Computed values

Compound, Space group, Method, Result
LaCo2Si, Cmcm, DFT-r2SCAN, La 5d orbital occupancy per atom 2.4; band center ε_5d − EF of occupied La states -2.47 eV; La 4f orbital occupancy per atom 0.2; band center ε_4f − EF of occupied La states -1.70 eV; Co 3d orbital occupancy per atom 7.9; band center ε_3d − EF of occupied Co states -1.97 eV
CeAuGe, P63mc, DFT-r2SCAN, Ce 5d orbital occupancy per atom 2.0; band center ε_5d − EF of occupied Ce states -3.08 eV; Ce 4f orbital occupancy per atom 1.2; band center ε_4f − EF of occupied Ce states -0.55 eV; Au 5d orbital occupancy per atom 9.5; band center ε_5d − EF of occupied Au states -5.43 eV
C18H14FN3O2S2, P-1, r2SCAN+rVV10, N 2p orbital occupancy per atom 3.2; band center ε_2p − E_VBM of occupied N states -4.64 eV; S 3p orbital occupancy per atom 3.9; band center ε_3p − E_VBM of occupied S states -3.31 eV; F 2p orbital occupancy per atom 5.3; band center ε_2p − E_VBM of occupied F states -6.06 eV
Sr2IrPd3Sb4, P-4m2, DFT-r2SCAN, Sb 5p orbital occupancy per atom 3.6; band center ε_5p − EF of occupied Sb states -3.60 eV
Sc2CrB6, Pbam, DFT-r2SCAN, Sc 3d orbital occupancy per atom 1.8; band center ε_3d − EF of occupied Sc states -2.96 eV; Cr 3d orbital occupancy per atom 5.0; band center ε_3d − EF of occupied Cr states -2.25 eV; B 2p orbital occupancy per atom 2.6; band center ε_2p − EF of occupied B states -4.16 eV
Ni2InO4, Fd-3m, r2SCAN+U, Ni 3d orbital occupancy per atom 8.1; band center ε_3d − EF of occupied Ni states -3.05 eV; In 5s orbital occupancy per atom 0.6; band center ε_5s − EF of occupied In states -5.52 eV; In 5p orbital occupancy per atom 0.7; band center ε_5p − EF of occupied In states -4.08 eV
CaLa2YTe4, P2/m, r2SCAN+rVV10, La 5d orbital occupancy per atom 2.3; La 4f orbital occupancy per atom 0.2; band center ε_4f − EF of occupied La states -2.14 eV; Y 4d orbital occupancy per atom 2.2; Te 5s orbital occupancy per atom 1.6; band center ε_5s − EF of occupied Te states -12.45 eV
YNiPd2Ga4, R-3m, DFT-r2SCAN, Y 4d orbital occupancy per atom 2.1; band center ε_4d − EF of occupied Y states -2.21 eV; Ni 3d orbital occupancy per atom 8.9; band center ε_3d − EF of occupied Ni states -2.01 eV; Pd 4d orbital occupancy per atom 9.2; band center ε_4d − EF of occupied Pd states -3.82 eV
HfNbGa6, P4/mmm, DFT-r2SCAN, Hf 5d orbital occupancy per atom 3.4; band center ε_5d − EF of occupied Hf states -2.57 eV; Nb 4d orbital occupancy per atom 4.6; band center ε_4d − EF of occupied Nb states -2.49 eV; Ga 4s orbital occupancy per atom 1.0; band center ε_4s − EF of occupied Ga states -6.72 eV
Sc2SnTe, I41/amd, r2SCAN+rVV10, Sc 3d orbital occupancy per atom 1.8; band center ε_3d − EF of occupied Sc states -2.08 eV; Sn 5s orbital occupancy per atom 1.5; band center ε_5s − EF of occupied Sn states -7.27 eV; Sn 5p orbital occupancy per atom 3.4; band center ε_5p − EF of occupied Sn states -1.66 eV
CaPt2Ge2, P4/nmm, DFT-r2SCAN, Pt 5d orbital occupancy per atom 9.0; band center ε_5d − EF of occupied Pt states -3.96 eV; Ge 4s orbital occupancy per atom 1.5; band center ε_4s − EF of occupied Ge states -9.24 eV; Ge 4p orbital occupancy per atom 3.0; band center ε_4p − EF of occupied Ge states -3.94 eV
Pt6AgAuB2, P6/mmm, DFT-r2SCAN, B 2p orbital occupancy per atom 2.5; band center ε_2p − EF of occupied B states -5.73 eV
germanium selenide (GeSe), I4/m, r2SCAN+rVV10, Ge 4s orbital occupancy per atom 1.8; band center ε_4s − E_VBM of occupied Ge states -6.86 eV; Ge 4p orbital occupancy per atom 2.0; Se 4p orbital occupancy per atom 4.3; band center ε_4p − E_VBM of occupied Se states -2.90 eV
HfTi3In3, P63/m, DFT-r2SCAN, Hf 5d orbital occupancy per atom 3.2; band center ε_5d − EF of occupied Hf states -1.92 eV; Ti 3d orbital occupancy per atom 2.9; band center ε_3d − EF of occupied Ti states -1.21 eV; In 5s orbital occupancy per atom 1.1; band center ε_5s − EF of occupied In states -6.18 eV
Hf4AlP, I422, DFT-r2SCAN, Hf 5d orbital occupancy per atom 3.1; band center ε_5d − EF of occupied Hf states -1.71 eV; Al 3p orbital occupancy per atom 2.4; band center ε_3p − EF of occupied Al states -2.84 eV; P 3p orbital occupancy per atom 3.7; band center ε_3p − EF of occupied P states -4.42 eV
Mg5CuAu4, P4/mmm, DFT-r2SCAN, Cu 3d orbital occupancy per atom 9.9; band center ε_3d − EF of occupied Cu states -3.08 eV; Au 5d orbital occupancy per atom 9.8; band center ε_5d − EF of occupied Au states -5.12 eV
C22H10N8PtS8, P-1, r2SCAN+rVV10, H 1s orbital occupancy per atom 0.7; band center ε_1s − E_VBM of occupied H states -6.50 eV; S 3p orbital occupancy per atom 3.7; band center ε_3p − E_VBM of occupied S states -4.46 eV
Y2Zn15Ga2, R-3m, DFT-r2SCAN, Y 4d orbital occupancy per atom 3.0; band center ε_4d − EF of occupied Y states -2.45 eV; Zn 3d orbital occupancy per atom 10; band center ε_3d − EF of occupied Zn states -8.04 eV; Ga 4s orbital occupancy per atom 1.4; band center ε_4s − EF of occupied Ga states -7.01 eV
Sr3Bi9Ta7SiO36, P1, DFT-r2SCAN, Bi 6s orbital occupancy per atom 1.8; band center ε_6s − E_VBM of occupied Bi states -8.11 eV; Bi 6p orbital occupancy per atom 1.3; band center ε_6p − E_VBM of occupied Bi states -3.42 eV; Ta 5d orbital occupancy per atom 2.4; band center ε_5d − E_VBM of occupied Ta states -4.02 eV
BiMnO4, I41md, r2SCAN+U, O 2p orbital occupancy per atom 5.0; band center ε_2p − EF of occupied O states -3.71 eV
Rb3AuCl6, P21/c, r2SCAN+rVV10, Rb 4p orbital occupancy per atom 6.0; band center ε_4p − E_VBM of occupied Rb states -8.69 eV; Au 5d orbital occupancy per atom 9.0; band center ε_5d − E_VBM of occupied Au states -3.67 eV; Cl 3p orbital occupancy per atom 5.6; band center ε_3p − E_VBM of occupied Cl states -1.35 eV
AgZn4Ga4, I4/mmm, DFT-r2SCAN, Ga 4p orbital occupancy per atom 2.5; band center ε_4p − EF of occupied Ga states -4.32 eV
BiTh2N2, I4/mmm, DFT-r2SCAN, Th 5f orbital occupancy per atom 0.6; band center ε_5f − EF of occupied Th states -2.18 eV; N 2p orbital occupancy per atom 3.8; band center ε_2p − EF of occupied N states -2.87 eV
Y2Ni5Zn5, Pmmm, DFT-r2SCAN, Y 4d orbital occupancy per atom 2.4; band center ε_4d − EF of occupied Y states -2.66 eV; Ni 3d orbital occupancy per atom 9.0; band center ε_3d − EF of occupied Ni states -1.81 eV; Zn 3d orbital occupancy per atom 9.9; band center ε_3d − EF of occupied Zn states -7.55 eV